Task: estimate the r2SCAN result for BeSe (P63/mmc).
Answer: magnetic moment 0.0 μB per atom

Q: What does r2SCAN shifted to the HSE06 gap give for Na2CuInF8 (P-1)?
A: The refractive index at 589 nm (at 45° from b) is 1.42, the refractive index at 589 nm (at 46° from b) is 1.67 and the refractive index at 589 nm (at 42° from c) is 1.77.

Q: What does r2SCAN give for AlTi2 (Cmcm, orthorhombic)?
A: The states at the Fermi level is 0.59 per eV per atom.

Q: What does r2SCAN+rVV10 shifted to the HSE06 gap give for C4H5FO2 (P21/c)?
A: The onset of direct absorption at 1 per μm is 4.67 eV, the theoretical onset above band gap is 0.00 eV, the onset of direct absorption at 10 per μm is 4.75 eV, the direct absorption at 589 nm is 0.00 per μm and the efficiency of an ideal solar cell 0.5 μm thick by direct absorption is 0.0 %.

Task: estimate the r2SCAN+rVV10 result for HgGa4As4Se (R3m).
Answer: elastic constant (C11) 125 GPa, elastic constant (C12) 40.6 GPa, elastic constant (C13) 37.6 GPa, elastic constant (C33) 150 GPa, elastic constant (C44) 32.7 GPa and elastic constant (C14) -11.1 GPa

Q: What does r2SCAN give for K3CuO2 (P41212)?
A: The electron mass (in the ab plane) is 0.59 m_e and the electron mass (along c) is 0.94 m_e.

Q: What does r2SCAN give for Fe3Ti5 (P4/mmm, tetragonal)?
A: The bulk modulus is 161 GPa.

Q: What does MS0 give for Pd3RuGe2Si2 (P4mm, tetragonal) (+1.5% biaxial (001) strain at constant perpendicular cell length)?
A: The density of states within about 0.2 eV of the Fermi level is 0.195 states/eV per atom, the spin polarisation near the Fermi level is 13.36 % and the largest spin moment on one atom is 0.580 μB.